Simulation summary

| compound | space group | case | theory | greatest distance moved by any host atom [Å] |
|---|---|---|---|---|
| strontium lead germanide (Sr2PbGe2) | Cmmm | neutral germanium-on-lead antisite (Ge_Pb), 30-atom host supercell | r²SCAN | 0.236 |
| manganese iron hafnium silicide (MnFeHfSi2) | I-4m2 | neutral carbon at an interstitial site (C_i), 25-atom host supercell | r²SCAN | 0.079 |
| MgAs2O6 | P-31m | neutral arsenic interstitial (As_i), 27-atom host supercell | r²SCAN | 1.822 |